Calculated properties

rev-vdW-DF2 predicts that trigonal S2Se2SnV [P3m1] (remark: another spin order may be lower) has a total spin moment of 1.04 μB per formula unit.

DFT (r2SCAN) predicts that Sr7CdO8 [Fm-3m] has a magnetic moment of 0.00 μB/formula unit.

DFT (PBE) gives orthorhombic O8TiV3 [Pmm2] (remark: another spin order may be lower) a net magnetic moment of 3.0 μB/formula unit.

DFT (r2SCAN) gives orthorhombic B4KO8Sm [P21212] (remark: 4f moments left out) a total magnetic moment of 0.00 μB per formula unit.

DFT (r2SCAN) predicts that monoclinic Bi2In3O8 [Pm] has a total spin moment per formula unit of 0.00 μB.

r2SCAN+rVV10 gives cubic Ca3GaO [Pm-3m] a magnetic moment per formula unit of 0.00 μB.

DFT (r2SCAN) gives tetragonal BaO4Sr [I-42d] a total magnetic moment per formula unit of 0.00 μB.

DFT (r2SCAN) predicts that tetragonal B5HfTi4 [I4/m] has a magnetic moment per formula unit of 0.00 μB.

DFT (r2SCAN) gives rhombohedral Cl9Pb3Sc [R-3] a total magnetic moment of 0.00 μB/formula unit.

r2SCAN+rVV10 predicts that Bi2WTe5 [P21/m] has a total magnetic moment of 0.00 μB per formula unit.

DFT (r2SCAN) predicts that monoclinic Na2HfO3 (sodium hafnate) [C2/m] has a magnetic moment of 0.00 μB/formula unit.

DFT (PBE) predicts that tetragonal B4Ni4Y [P42/nmc] has a magnetic moment of 0.00 μB per formula unit.